Computed values

La4CTe (space group C2/c); r2SCAN meta-GGA; Te 5s-band center vs. EF (occupied states) -12.05 eV; Te 5p orbital occupancy per atom 4.4; Te 5p-band center vs. EF (occupied states) -3.92 eV
Yb2Ni12As7 (space group P-6); r2SCAN meta-GGA; As 4s-band center vs. EF (occupied states) -12.60 eV; As 4p orbital occupancy per atom 3.8; As 4p-band center vs. EF (occupied states) -5.02 eV